DFT results

FeNi₃(110) on a magnesium oxide (100) substrate by r2SCAN+rVV10 -> shortest interatomic distance across the interface 2.15 Å, interface dipole 1.54 eV
Ni₇PtGe₈ (P1̄, triclinic), (011̄) facet, no spin by DFT-r2SCAN -> specific surface energy 1.39 J/m2
Ra₂CuHgO₄ (P4/mmm, tetragonal) by DFT-r2SCAN -> net magnetization 0.00 μB/atom
inverse spinel NiFe₂O₄ (Imma, orthorhombic), at 600 K by r2SCAN+U -> frequency ω at which the normalized cumulative κ_L reaches 50% 71 1/cm, frequency ω at which the normalized cumulative κ_L reaches 90% 194 1/cm